Crystal	Space group	Method	Result
Fe3Co2Pd	P4/mmm	PET-OMat-S (machine-learned potential)	shear modulus (VRH average) 68.65 GPa; Hill Young's modulus EH 181.9 GPa; elastic stiffness constant C11 231.9 GPa; elastic stiffness constant C12 126.8 GPa; elastic stiffness constant C13 152.3 GPa; elastic stiffness constant C33 239.0 GPa
GaAlAsSb	Pmc2₁	DFT-PBEsol	shear modulus (VRH average) 33.55 GPa; Hill Young's modulus EH 84.83 GPa; ν_VRH 0.264; empirical Vickers hardness estimate 5.066 GPa; longitudinal sound velocity vl (polycrystalline) 4.700 km s⁻¹